Computed values

| formula | space group | method | free f ion's effective moment at 300 K [μB] |
|---|---|---|---|
| monoclinic BaEu₂HfO₆ | C2/m, No. 12 | the free ion's multiplets | 3.1 |